- Na₃MoO₃F₃ (R3): LDA unit cell volume (hexagonal axes) 367.6 Å³, number of formula units Z 3
- RaV₁₂S₁₆ (Cm): r²SCAN unit cell volume (Z = 2) 1054 Å³
- ordered In₀.₂Ga₀.₈N (I-4m2): LAK unit cell volume 251.8 Å³, number of atoms in the cell 20
- Hf₁₆NiAg₈Te₇ (P4mm): r²SCAN unit cell volume (Z = 1) 713.6 Å³
- NaMgAs (R-3m): r2SCAN+rVV10 unit cell volume (hexagonal axes) 413.6 Å³, number of formula units Z 6
- Hf₂TiSiO₈ (I-4m2): mBEEF unit cell volume 271.3 Å³, number of formula units Z 2
- BaN2 (I4/mmm): PBE unit cell volume (Z = 2) 112.7 Å³, volume per atom 18.78 Å³
- PbMg₂IBr₅ (Pm): PBEsol+D3(BJ) unit cell volume (18 atoms) 502.0 Å³
- HfVN₂ (Pmmn): PBEsol (remark: not the ground state; doubtful) unit cell volume 80.40 Å³, number of formula units Z 2
- BaMo3O10 (P21/c): HSE06 unit cell volume (Z = 4) 795.8 Å³
- NaBeAs (P63/mmc): PBEsol unit cell volume 111.2 Å³, number of formula units Z 2
- AgBi₉Nb₄W₄O₃₆ (Pm): r²SCAN unit cell volume 744.1 Å³, number of formula units Z 1
- CsSb(BO₃)₂ (R-3): HSE06 unit cell volume (hexagonal axes, Z = 3) 436.2 Å³
- TiMo₃N₄ (P2/m): MACE-MPA-0 (machine-learned potential) unit cell volume 79.66 Å³, number of atoms in the cell 8
- HfZrTa₂V₄Ge₄ (I4mm): SCAN+rVV10 unit cell volume 372.4 Å³, number of formula units Z 2
- SnPbZr₆O₈F₁₂ (F-43m): SevenNet-0 (machine-learned potential) unit cell volume (Z = 4) 1355 Å³
- HfTa2Ge2 (P4/mbm): PBEsol unit cell volume 168.2 Å³, number of formula units Z 2
- AgCuCoSn (Pmmm): rVV10 unit cell volume (4 atoms) 62.28 Å³
- ordered BaS₀.₅Te₀.₅ (R3m): r²SCAN unit cell volume (hexagonal axes) 458.6 Å³, number of atoms in the cell 12
- FeCo2Pd5 (Pm): MACE-MPA-0 (machine-learned potential) unit cell volume 112.9 Å³, number of formula units Z 1, volume per atom 14.11 Å³
- La₂RhZn (P4/mmm): PET-OMat-S (machine-learned potential) unit cell volume (Z = 1) 100.1 Å³
- Cu2Si2As3P (C2): r²SCAN unit cell volume 313.8 Å³, number of formula units Z 2, volume per atom 19.61 Å³
- molybdenum (Mo) (Fm-3m): EAM (force field) unit cell volume (4 atoms) 69.90 Å³
- Mg₂La (P6₃/mmc): LDA unit cell volume 154.1 Å³, number of formula units Z 2
- NaAlPb₂O₆ (R3): LDA unit cell volume (hexagonal axes) 354.7 Å³, number of formula units Z 3, volume per atom 11.82 Å³
- Fe₂CoRhN (P4/mmm): r²SCAN unit cell volume 55.55 Å³, number of atoms in the cell 5, volume per atom 11.11 Å³
- Ba2Ca2BiSbN (I4mm): r2SCAN+rVV10 unit cell volume 435.5 Å³, number of formula units Z 2, volume per atom 31.11 Å³
- Mg3B4O (P-3m1): r²SCAN unit cell volume (24 atoms) 227.5 Å³
- halite (sodium chloride): PBE unit cell volume (8 atoms) 185.6 Å³
- Ga₃PAs₂ (P3m1): PBE+D4 unit cell volume (6 atoms) 132.2 Å³
- Co₂Pd (P-3m1): MACE-MPA-0 (machine-learned potential) unit cell volume 37.95 Å³, number of formula units Z 1
- KNbO3 (R-3): r²SCAN unit cell volume (hexagonal axes, 30 atoms) 456.0 Å³